DFT results

We ran r²SCAN on Zr3Cu2Al4 [C2/m] and found that its energy above the convex hull is 54 meV per atom, its atomisation energy per atom is 4.84 eV per atom, its total DOS at the Fermi energy is 0.45 per eV per atom, its γ_band is 9.63 mJ/(mol K²) and its ρ is 5.46 g cm⁻³.
When YNi2Al [P63/mmc] is calculated with r²SCAN, the energy above the convex hull is 5 meV per atom, the atomisation energy per atom is 4.81 eV per atom, the total DOS at the Fermi energy is 0.52 per eV per atom, the γ_band is 4.88 mJ/(mol K²) and the ρ is 5.86 g cm⁻³.
We ran r²SCAN on Ta2Nb4In3C3 [C2/c] and found that its energy above the convex hull is 15 meV per atom, its atomisation energy per atom is 6.48 eV per atom, its total DOS at the Fermi energy is 0.42 per eV per atom, its γ_band is 11.8 mJ/(mol K²), its ρ is 9.81 g cm⁻³ and its DFT+SOC formation energy is -0.511 eV per atom.
When CaHfTaIr2 [I-4m2] is calculated with r²SCAN, the energy above the convex hull is 10 meV per atom, the atomisation energy per atom is 6.85 eV per atom, the total DOS at the Fermi energy is 0.56 per eV per atom, the γ_band is 6.65 mJ/(mol K²), the ρ is 12.29 g cm⁻³ and the DFT+SOC formation energy is -0.728 eV per atom.
When Na2HfSnSe4 [P2/m] is calculated with r2SCAN+rVV10, the energy above the convex hull is 46 meV per atom, the atomisation energy per atom is 4.12 eV per atom, the total DOS at the Fermi energy is 0.03 per eV per atom, the γ_band is 0.64 mJ/(mol K²), the ρ is 5.61 g cm⁻³ and the DFT+SOC formation energy is -1.216 eV per atom.
We ran r²SCAN on Sc2Hf4Sn3N3 [C2/c] and found that its energy above the convex hull is 64 meV per atom, its atomisation energy per atom is 6.02 eV per atom, its total DOS at the Fermi energy is 0.35 per eV per atom, its γ_band is 10.0 mJ/(mol K²), its ρ is 9.97 g cm⁻³ and its DFT+SOC formation energy is -1.214 eV per atom.
We ran r²SCAN on YCuSi [P4/nmm] and found that its energy above the convex hull is 56 meV per atom, its atomisation energy per atom is 4.91 eV per atom, its total DOS at the Fermi energy is 0.33 per eV per atom, its γ_band is 2.31 mJ/(mol K²) and its ρ is 5.45 g cm⁻³.
We ran r²SCAN on Ti6NbPt5 [P2/m] and found that its energy above the convex hull is 59 meV per atom, its atomisation energy per atom is 6.07 eV per atom, its total DOS at the Fermi energy is 0.67 per eV per atom, its γ_band is 18.8 mJ/(mol K²), its ρ is 11.87 g cm⁻³ and its DFT+SOC formation energy is -0.825 eV per atom.
When SrInP [Pnma] is calculated with r2SCAN+rVV10, the energy above the convex hull is 20 meV per atom, the atomisation energy per atom is 3.62 eV per atom, the total DOS at the Fermi energy is 0.08 per eV per atom, the γ_band is 0.57 mJ/(mol K²) and the ρ is 4.73 g cm⁻³.
We ran r²SCAN on NdCu9Sn4 [I4/mcm] (remark: 4f levels left out) and found that its energy above the convex hull is 0.0 meV per atom, its total DOS at the Fermi energy is 0.22 per eV per atom, its γ_band is 7.1 mJ/(mol K²), its ρ is 8.76 g cm⁻³ and its DFT+SOC formation energy is -0.160 eV per atom.
When Ag6MnF12 [R-3] is calculated with r2SCAN+U, the energy above the convex hull is 7 meV per atom, the total DOS at the Fermi energy is 0.40 per eV per atom, the γ_band is 18.1 mJ/(mol K²) and the ρ is 5.59 g cm⁻³.
We ran r²SCAN on CaPtGa2Al [Imm2] and found that its energy above the convex hull is 58 meV per atom, its atomisation energy per atom is 4.18 eV per atom, its total DOS at the Fermi energy is 0.36 per eV per atom, its γ_band is 4.20 mJ/(mol K²), its ρ is 6.95 g cm⁻³ and its DFT+SOC formation energy is -0.763 eV per atom.
We ran r²SCAN on Pd8TeSe2 [C2/m] and found that its energy above the convex hull is 81 meV per atom, its atomisation energy per atom is 3.83 eV per atom, its total DOS at the Fermi energy is 0.54 per eV per atom, its γ_band is 14.1 mJ/(mol K²), its ρ is 10.22 g cm⁻³ and its DFT+SOC formation energy is -0.173 eV per atom.
When LaYPd6 [P4/mmm] is calculated with r²SCAN, the energy above the convex hull is 1 meV per atom, the atomisation energy per atom is 4.93 eV per atom, the total DOS at the Fermi energy is 0.25 per eV per atom, the γ_band is 4.72 mJ/(mol K²) and the ρ is 10.08 g cm⁻³.
When SrPt [Pnma] is calculated with r²SCAN, the energy above the convex hull is 41 meV per atom, the atomisation energy per atom is 4.60 eV per atom, the total DOS at the Fermi energy is 0.08 per eV per atom, the γ_band is 0.36 mJ/(mol K²), the ρ is 8.88 g cm⁻³ and the DFT+SOC formation energy is -0.802 eV per atom.
When rock-salt manganese mononitride (MnN) is calculated with r²SCAN, the energy above the convex hull is 0.0 meV per atom, the atomisation energy per atom is 4.60 eV per atom, the total DOS at the Fermi energy is 0.30 per eV per atom, the γ_band is 1.44 mJ/(mol K²) and the ρ is 6.23 g cm⁻³.
We ran r²SCAN on KCo2In9 [P6/mmm] and found that its energy above the convex hull is 1 meV per atom, its atomisation energy per atom is 2.77 eV per atom, its total DOS at the Fermi energy is 0.23 per eV per atom, its γ_band is 6.5 mJ/(mol K²) and its ρ is 7.04 g cm⁻³.
When Rb2TmTe3O12 [R-3m] is calculated with r²SCAN, the energy above the convex hull is 22 meV per atom, the total DOS at the Fermi energy is 0.32 per eV per atom, the γ_band is 13.5 mJ/(mol K²), the ρ is 5.36 g cm⁻³, the net magnetisation without the 4f contribution is 1 μB per formula unit and the DFT+SOC formation energy is -1.616 eV per atom.
When HfRhPdGa [F-43m] is calculated with r²SCAN, the energy above the convex hull is 74 meV per atom, the atomisation energy per atom is 5.49 eV per atom, the total DOS at the Fermi energy is 0.59 per eV per atom, the γ_band is 5.52 mJ/(mol K²), the ρ is 12.03 g cm⁻³ and the DFT+SOC formation energy is -0.811 eV per atom.
We ran r²SCAN on LiBa2EuCu4O8 [Amm2] and found that its energy above the convex hull is 40 meV per atom, its atomisation energy per atom is 4.68 eV per atom, its total DOS at the Fermi energy is 0.31 per eV per atom, its γ_band is 11.7 mJ/(mol K²) and its ρ is 6.30 g cm⁻³.
As measured, MnAl (τ (L1_0), P4/mmm) has a density of 5.2 g/cm³. When MnAl (manganese aluminum) [P4/nmm] is calculated with r²SCAN, the energy above the convex hull is 169 meV per atom, the atomisation energy per atom is 3.57 eV per atom, the total DOS at the Fermi energy is 0.40 per eV per atom, the γ_band is 1.88 mJ/(mol K²) and the ρ is 4.80 g cm⁻³.
When YCuGa [Pnma] is calculated with r²SCAN, the energy above the convex hull is 0.0 meV per atom, the atomisation energy per atom is 4.20 eV per atom, the total DOS at the Fermi energy is 0.51 per eV per atom, the γ_band is 3.63 mJ/(mol K²) and the ρ is 6.54 g cm⁻³.
When La2Pd4InSn [P-3m1] is calculated with r²SCAN, the energy above the convex hull is 16 meV per atom, the atomisation energy per atom is 4.60 eV per atom, the total DOS at the Fermi energy is 0.52 per eV per atom, the γ_band is 9.84 mJ/(mol K²), the ρ is 8.80 g cm⁻³ and the DFT+SOC formation energy is -0.861 eV per atom.
In experiments on CaRuO3 (Pnma), the Sommerfeld coefficient is 84 mJ/(mol K²) (fit between 3 and 10 K). We ran r²SCAN on CaRuO3 [R-3c] and found that its energy above the convex hull is 30 meV per atom, its atomisation energy per atom is 5.43 eV per atom, its total DOS at the Fermi energy is 0.33 per eV per atom, its γ_band is 3.90 mJ/(mol K²) and its ρ is 5.50 g cm⁻³.
We ran r²SCAN on Ba2Hg3Sn [Cm] and found that its energy above the convex hull is 0.0 meV per atom, its atomisation energy per atom is 2.10 eV per atom, its total DOS at the Fermi energy is 0.45 per eV per atom, its γ_band is 6.30 mJ/(mol K²), its ρ is 8.63 g cm⁻³ and its DFT+SOC formation energy is -0.684 eV per atom.
We ran r²SCAN on Pt6Zn8Ga [R-3] and found that its energy above the convex hull is 85 meV per atom, its atomisation energy per atom is 3.74 eV per atom, its total DOS at the Fermi energy is 0.36 per eV per atom, its γ_band is 12.8 mJ/(mol K²), its ρ is 12.14 g cm⁻³ and its DFT+SOC formation energy is -0.464 eV per atom.
When Hf3In [Pm-3m] is calculated with r²SCAN, the energy above the convex hull is 0.0 meV per atom, the atomisation energy per atom is 5.56 eV per atom, the total DOS at the Fermi energy is 0.74 per eV per atom, the γ_band is 6.96 mJ/(mol K²), the ρ is 12.56 g cm⁻³ and the DFT+SOC formation energy is -0.182 eV per atom.
When Y2ScAg [P4mm] is calculated with r²SCAN, the energy above the convex hull is 70 meV per atom, the atomisation energy per atom is 3.88 eV per atom, the total DOS at the Fermi energy is 0.95 per eV per atom, the γ_band is 8.96 mJ/(mol K²) and the ρ is 5.16 g cm⁻³.
We ran r2SCAN+rVV10 on CsRb2HfBr8 [P2/m] and found that its energy above the convex hull is 44 meV per atom, its atomisation energy per atom is 3.47 eV per atom, its total DOS at the Fermi energy is 0.05 per eV per atom, its γ_band is 1.3 mJ/(mol K²), its ρ is 4.54 g cm⁻³ and its DFT+SOC formation energy is -1.716 eV per atom.
We ran r²SCAN on Ti2Fe5GaB2 [P4/mbm] and found that its energy above the convex hull is 156 meV per atom, its atomisation energy per atom is 5.09 eV per atom, its total DOS at the Fermi energy is 0.62 per eV per atom, its γ_band is 14.6 mJ/(mol K²) and its ρ is 7.18 g cm⁻³.
When HfPt6Zn5 [Cmmm] is calculated with r²SCAN, the energy above the convex hull is 7 meV per atom, the atomisation energy per atom is 4.73 eV per atom, the total DOS at the Fermi energy is 0.19 per eV per atom, the γ_band is 5.4 mJ/(mol K²), the ρ is 15.68 g cm⁻³ and the DFT+SOC formation energy is -0.717 eV per atom.
When ScIrCuIn [F-43m] is calculated with r²SCAN, the energy above the convex hull is 88 meV per atom, the atomisation energy per atom is 4.87 eV per atom, the total DOS at the Fermi energy is 0.56 per eV per atom, the γ_band is 5.24 mJ/(mol K²), the ρ is 10.42 g cm⁻³ and the DFT+SOC formation energy is -0.502 eV per atom.